DFT results

Within DFT-r2SCAN, a (011)-oriented surface of ordered CoGa0.25Al0.75 in Pmmm (CoAl-terminated, with CoGa beneath) is found to have a work function of 4.1 eV.
Within r2SCAN+rVV10, amorphous 26.9Y2O3·46.2SiO2·20.8B2O3·6.2Al2O3 (remark: a learned potential made the glass) is found to have a vibrational specific heat (harmonic, T = 100 K) of 0.228 J g⁻¹ K⁻¹, a vibrational specific heat (harmonic, T = 150 K) of 0.351 J g⁻¹ K⁻¹, a vibrational specific heat (harmonic, T = 200 K) of 0.450 J g⁻¹ K⁻¹, a vibrational specific heat (harmonic, T = 250 K) of 0.529 J g⁻¹ K⁻¹, a vibrational specific heat (harmonic, T = 300 K) of 0.594 J g⁻¹ K⁻¹ and a vibrational specific heat (harmonic, T = 400 K) of 0.690 J g⁻¹ K⁻¹.
Within DFT-r2SCAN, Mg2RhAg in P4/mmm is found to have an unscreened intraband plasma energy of 6.08 eV, an unscreened plasma energy (minimum over polarisation directions) of 5.51 eV, a negative of the ratio of the real to the imaginary part of the permittivity at 633 nm of 1.2, a solar absorptance αs (opaque) of 30 %, a luminous transmittance of a 10 nm thick film of 38 % and an average imaginary part of the interband relative permittivity (800–2500 nm) of 32.
TlMn2OsO8 in Cmmm was studied in r2SCAN+U, where its theoretical band-gap energy equals 0.0 eV.